Calculated properties

- Ca4Pt4Si3Ge (R3): DFT (LDA) (remark: doubtful: it includes the strain energy of another functional's geometry) enthalpy of mixing ΔH_mix from the P213 end members CaPtSi and CaPtGe -3.169 meV/atom